Simulation summary

| Compound | Space group | Case | Theory | Remark | Result |
|---|---|---|---|---|---|
| Ga4O5 | No. 166 | - | DFT (r2SCAN) | - | net moment 0.00 μB/atom |
| Fe7Pt | No. 229 | - | DFT (r2SCAN) | - | log moment slope with log volume 0.40; hydrostatic bulk modulus 194 GPa |
| La3MnInS7 | No. 173 | - | DFT (r2SCAN) | - | band centre from the valence band top (filled shells, In 5s) -6.74 eV; electrons per atom (filled shells, In 5p) 1.6; electrons per atom (filled shells, S 3p) 4.8; band centre from the valence band top (filled shells, S 3p) -2.37 eV |
| glassy GeTe (atomic ratio Ge:Te = 35:65) | - | - | r²SCAN with HSE06's shift | a learned potential made the glass | refractive index at 1550 nm 4.649 |
| C12H16N2O4 | No. 14 | - | r²SCAN+rVV10 | - | hole mass (at 11° from a) 2.8 m_e; hole mass (at 11° from the normal to the ab plane) 5.0 m_e; hole mass (along b) 7.0 m_e |
| AlVO4 | No. 63 | for T = 600 K | DFT (r2SCAN) | - | frequency below which heat is carried (50%) 123 cm-1; frequency below which heat is carried (90%) 332 cm-1 |
| SrNb2O6 | P-31m | - | DFT (PBEsol) | - | mean electron mass 1.48 m_e |
| YRhP | I41md | - | DFT (r2SCAN) | - | field gradient Vzz (Y) -1.42 ×10²¹ V/m²; field gradient's asymmetry (Y) 0.81; field gradient Vzz (Rh) 11.7 ×10²¹ V/m²; field gradient's asymmetry (Rh) 0.33; field gradient Vzz (P) 0.25 ×10²¹ V/m²; field gradient's asymmetry (P) 0.70 |
| Ho2CuGe4O12 | P-1 | - | DFT (r2SCAN) | - | highest phonon frequency 906 cm-1; highest longitudinal phonon frequency at gamma 901 cm-1; mean phonon frequency 386 cm-1; Debye temperature of the mean phonon frequency 741 K; widest phonon gap 156 cm-1; zero point energy 71.8 meV/atom |
| SrAuZn2Sn | No. 44 | - | PET-MAD-S 1.6 (machine-learned potential) | - | shear modulus (Hill average) 23.52 GPa; Young's modulus (Hill average) 62.33 GPa; Poisson's ratio (Hill average) 0.325; longitudinal speed of sound in a polycrystal 3.389 km/s; transverse speed of sound in a polycrystal 1.725 km/s; elastic Debye temperature 204.0 K |
| Ni6Zn5Si | No. 71 | - | DFT (r2SCAN) | - | field gradient Vzz (Si) -0.92 ×10²¹ V/m²; field gradient's asymmetry (Si) 0.51 |
| Lu3TlC | Pm-3m | Sr substituting for Lu, 1 in 24 | DFT (r2SCAN) | - | substitution energy 1.95 eV |
| K2ReH9 | No. 189 | r2SCAN-optimized structure | G0W0@PBE | - | calculated least direct gap 7.80 eV |
| Pd5Ag2Sn | No. 139 | - | DFT (r2SCAN) | - | electrons per atom (filled shells, Sn 5p) 2.4; band centre from the Fermi level (filled shells, Sn 5p) -4.24 eV |
| C2H8N2O3Pt | No. 19 | - | r²SCAN+rVV10 | - | mean Bader charge (N) -1.12 e; mean Bader charge (H) 0.36 e; mean Bader charge (Pt) 0.77 e; mean Bader charge (C) 1.10 e; mean Bader charge (O) -1.19 e |
| Fr2LiGaF6 | No. 164 | - | r²SCAN shifted to the HSE06 gap + spin-orbit coupling | - | onset of direct absorption at 1 per μm 8.04 eV; calculated onset above band gap 0.07 eV; onset of direct absorption at 10 per μm 8.88 eV; direct absorption at 589 nm 0.00 per μm; efficiency of an ideal solar cell 0.5 μm thick by direct absorption 0.0 % |
| La5N4F | No. 71 | V_N^{0} center, N-rich growth conditions | DFT (r2SCAN) | - | defect formation energy 3.57 eV |
| double perovskite Sr2InNbO6 | No. 14 | Mg_In center, in the growth environment that most promotes this defect | r²SCAN with HSE06 band edges | further charges may be stable | formation energy with Fermi level at valence band top (charge +2) -0.54 eV; formation energy with Fermi level at valence band top (charge -1) 2.10 eV |
| β-cristobalite SiO2 | I-42d | - | DFT (PBEsol) | doubtful: two programs disagree under PBEsol | hole mass (harmonic mean over directions) 3.140 m_e |
| Cr2Mn2Fe2GeSi | No. 115 | - | DFT (r2SCAN) | - | shear modulus 52.8 GPa; Young's modulus 136 GPa; Poisson ratio 0.29; density 6.81 g/cm³; hydrostatic bulk modulus 107 GPa; universal anisotropy index 1.1 |
| Tl2MnBrCl3 | No. 71 | - | r²SCAN+U+rVV10 shifted to the HSE06 gap | - | refractive index at long wavelengths 1.99; electronic permittivity 3.95; refractive index at 589 nm 2.05; birefringence at long wavelengths 0.064; birefringence at 589 nm 0.074; Abbe number 23 |
| Li2YBiTe4 | No. 10 | - | PET-MAD-S 1.6 (machine-learned potential) | - | lowest optical phonon at the zone centre (negative if imaginary) 29.29 cm⁻¹ |
| Ca2Cu2ZrS5 | No. 12 | for T = 300 K | DFT (r2SCAN) | - | median speed (heat carriers along the worst direction) 1.6 km/s; median lifetime (heat carriers along the worst direction) 6.7 ps |
| La3CuN3 | No. 123 | - | DFT (r2SCAN) | - | energy of formation -1.29 eV/atom |